First-principles data

## EuTiTaO6 (P312)
r2SCAN results
density: 6.86 g cm⁻³
energy above the convex hull of competing phases: 38 meV per atom
crystal binding energy relative to isolated atoms: 6.79 eV atom⁻¹

## rocksalt indium nitride
r2SCAN results
density: 8.48 g cm⁻³
energy above the convex hull of competing phases: 169 meV per atom
crystal binding energy relative to isolated atoms: 3.52 eV atom⁻¹
experiment: InN (P63mc): density 6.88 g/cm³; InN (wurtzite, P63mc): cohesive energy 175 kcal/mol

## HfNiH (Cmcm, no. 63)
r2SCAN results
density: 11.95 g cm⁻³
energy above the convex hull of competing phases: 82 meV per atom
crystal binding energy relative to isolated atoms: 4.88 eV atom⁻¹
Fermi-level density of states: 0.41 per eV per atom

## Rb2BaPt2Te4 (Immm, no. 71)
r2SCAN+rVV10 results
density: 6.75 g cm⁻³
energy above the convex hull of competing phases: 123 meV per atom
crystal binding energy relative to isolated atoms: 3.86 eV atom⁻¹

## Pa2OsIr (Amm2)
r2SCAN results
density: 16.44 g cm⁻³
energy above the convex hull of competing phases: -11 meV per atom
crystal binding energy relative to isolated atoms: 7.74 eV atom⁻¹
Fermi-level density of states: 0.76 per eV per atom

## HgPd2Pt2S5 (C2/c, no. 15)
r2SCAN+rVV10 results
density: 8.31 g cm⁻³
crystal binding energy relative to isolated atoms: 4.16 eV atom⁻¹

## MnCrO4 (Cmmm)
r2SCAN+rVV10 results
density: 5.11 g cm⁻³
energy above the convex hull of competing phases: 20 meV per atom
crystal binding energy relative to isolated atoms: 5.24 eV atom⁻¹
Fermi-level density of states: 0.14 per eV per atom

## Y2Sc3O7 (C2/m, no. 12)
PBE results
density: 4.88 g cm⁻³
crystal binding energy relative to isolated atoms: 6.98 eV atom⁻¹
Fermi-level density of states: 0.11 per eV per atom

## TiMnAs2 (P-3m1, no. 164)
r2SCAN results
density: 6.02 g cm⁻³
energy above the convex hull of competing phases: -25 meV per atom
crystal binding energy relative to isolated atoms: 4.19 eV atom⁻¹
Fermi-level density of states: 0.43 per eV per atom

## LuIn4 (Cmmm, no. 65)
r2SCAN results
density: 8.70 g cm⁻³
energy above the convex hull of competing phases: 35 meV per atom
crystal binding energy relative to isolated atoms: 3.09 eV atom⁻¹
Fermi-level density of states: 0.38 per eV per atom

## ThOF2 (P21/c)
PBE results
density: 7.62 g cm⁻³
crystal binding energy relative to isolated atoms: 6.91 eV atom⁻¹
experiment: ThOF2 (phase not stated): density 9.1 g/cm³

## Li4Ag2In (Fmm2)
PBEsol results
density: 4.81 g cm⁻³
Fermi-level density of states: 0.28 per eV per atom

## BeAlCrO4 (C2/m)
PBE results
density: 4.06 g cm⁻³
energy above the convex hull of competing phases: 52 meV per atom
crystal binding energy relative to isolated atoms: 5.91 eV atom⁻¹

## KPt4B4 (I4/m, no. 87)
PBE results
density: 11.33 g cm⁻³
energy above the convex hull of competing phases: 4 meV per atom
crystal binding energy relative to isolated atoms: 5.54 eV atom⁻¹
Fermi-level density of states: 0.33 per eV per atom

## Hf3Os2Pt7 (P4/mmm, no. 123)
r2SCAN results
density: 19.88 g cm⁻³
crystal binding energy relative to isolated atoms: 7.18 eV atom⁻¹
Fermi-level density of states: 0.43 per eV per atom

## Mg3Ni7B2 (R-3m, no. 166)
r2SCAN results
density: 6.02 g cm⁻³
energy above the convex hull of competing phases: -18 meV per atom
crystal binding energy relative to isolated atoms: 4.47 eV atom⁻¹
Fermi-level density of states: 0.44 per eV per atom

## Zr5ZnIn3 (P6_3/mcm, no. 193)
r2SCAN results
density: 7.39 g cm⁻³
energy above the convex hull of competing phases: -5 meV per atom
crystal binding energy relative to isolated atoms: 4.51 eV atom⁻¹
Fermi-level density of states: 0.88 per eV per atom

## KBa2ScS4 (Cmmm, no. 65)
r2SCAN+rVV10 results
density: 3.59 g cm⁻³
energy above the convex hull of competing phases: 99 meV per atom
crystal binding energy relative to isolated atoms: 4.89 eV atom⁻¹

## LiBeSb (P6_3mc, no. 186)
r2SCAN+rVV10 results
density: 4.54 g cm⁻³
energy above the convex hull of competing phases: 14 meV per atom
crystal binding energy relative to isolated atoms: 3.09 eV atom⁻¹

## Ca2YTaO6 (R3, no. 146)
r2SCAN results
density: 5.42 g cm⁻³
energy above the convex hull of competing phases: 17 meV per atom
crystal binding energy relative to isolated atoms: 6.79 eV atom⁻¹

## RbInW2O8 (P-3m1, no. 164)
r2SCAN results
density: 5.10 g cm⁻³
energy above the convex hull of competing phases: 18 meV per atom
crystal binding energy relative to isolated atoms: 5.73 eV atom⁻¹

## LaWRe (Imma, no. 74)
r2SCAN results
density: 13.75 g cm⁻³
energy above the convex hull of competing phases: 301 meV per atom
crystal binding energy relative to isolated atoms: 6.19 eV atom⁻¹
Fermi-level density of states: 0.69 per eV per atom

## NaBaAu2Sb2 (P-3m1, no. 164)
r2SCAN+rVV10 results
density: 8.06 g cm⁻³
crystal binding energy relative to isolated atoms: 3.45 eV atom⁻¹
Fermi-level density of states: 0.47 per eV per atom

## KLiBeTe2 (I-4m2, no. 119)
r2SCAN+rVV10 results
density: 3.99 g cm⁻³
energy above the convex hull of competing phases: 49 meV per atom
crystal binding energy relative to isolated atoms: 3.18 eV atom⁻¹

## NbNiPt (P4_2nm, no. 102), non-spin-polarized
r2SCAN results
density: 13.09 g cm⁻³
crystal binding energy relative to isolated atoms: 6.10 eV atom⁻¹
Fermi-level density of states: 0.49 per eV per atom

## K2BiTaO6 (Fm-3m)
r2SCAN+rVV10 results
density: 7.00 g cm⁻³
crystal binding energy relative to isolated atoms: 5.12 eV atom⁻¹

## CoAlBO4 (Imma)
r2SCAN+U results
density: 4.77 g cm⁻³
energy above the convex hull of competing phases: 292 meV per atom

## ScPtCu (Cmcm, no. 63)
PBEsol results
density: 10.48 g cm⁻³
Fermi-level density of states: 0.63 per eV per atom

## B2 YAu (Pm-3m, no. 221)
PBE results
density: 10.13 g cm⁻³
energy above the convex hull of competing phases: 29 meV per atom
crystal binding energy relative to isolated atoms: 4.49 eV atom⁻¹
Fermi-level density of states: 0.56 per eV per atom

## CsRbO (P21/m)
r2SCAN results
density: 4.53 g cm⁻³
energy above the convex hull of competing phases: 24 meV per atom

## cubic perovskite cesium magnesium chloride (Pm-3m, no. 221)
r2SCAN+rVV10 results
density: 3.42 g cm⁻³
crystal binding energy relative to isolated atoms: 3.64 eV atom⁻¹
experiment: CsMgCl3 (hexagonal, CsNiCl3 type, P63/mmc): density 3.07 g/cm³ (single crystal, directly measured density)

## InPb3 (Pm-3m)
r2SCAN results
density: 10.17 g cm⁻³
crystal binding energy relative to isolated atoms: 2.71 eV atom⁻¹
Fermi-level density of states: 0.59 per eV per atom